DFT results

Experimentally, Ag on GaSb has a Schottky barrier for electrons of 0.45 eV (300 K, n-type; average where reported values spread).
Task: estimate the r2SCAN+rVV10 with HSE06 band edges result for face-centered cubic Ag(111) on top of cubic GaSb(111)A (remark: this method failed a lab check: a barrier's change between two metals on one substrate).
Answer: electron barrier 0.379 eV and hole barrier 0.236 eV

Task: estimate the r2SCAN+rVV10 with HSE06 band edges result for Ir(111)/zircon-type ZrSiO4(100).
Answer: electron barrier 2.54 eV

Q: What does r2SCAN with HSE06 band edges give for Y5Si3/Si(100), with Pt segregation (remark: this method failed its lab check)?
A: The electron barrier is 0.18 eV and the hole barrier is 0.94 eV.

Task: estimate the r2SCAN+rVV10 with HSE06 band edges result for Pbcn Mo2C(101) on P42/nmc HfO2(101) (remark: this method failed a lab check: a barrier's change between two metals on one substrate).
Answer: electron barrier 2.61 eV and hole barrier 3.69 eV

Task: estimate the r2SCAN+rVV10 with HSE06 band edges result for cubic YPd3(111) on top of hexagonal WS2(0001) (remark: this method failed a lab check: a barrier's change between two metals on one substrate).
Answer: electron barrier 0.526 eV and hole barrier 0.978 eV

Task: estimate the r2SCAN with HSE06 band edges result for Nb3Au/3C-SiC(110) (remark: this method failed its lab check).
Answer: electron barrier 0.24 eV and hole barrier 1.98 eV

Task: estimate the r2SCAN+rVV10 with HSE06 band edges result for hexagonal Zr(10-10) on top of orthorhombic YCrO3(110) (remark: this method failed a lab check: a barrier's change between two metals on one substrate).
Answer: electron barrier 1.16 eV and hole barrier 3.27 eV

Q: What does r2SCAN+rVV10 with HSE06 band edges give for the Sn(100)–1L InSe interface (remark: this method failed a lab check: a barrier's change between two contacts, against spectra)?
A: The electron barrier is 0.244 eV and the hole barrier is 2.168 eV.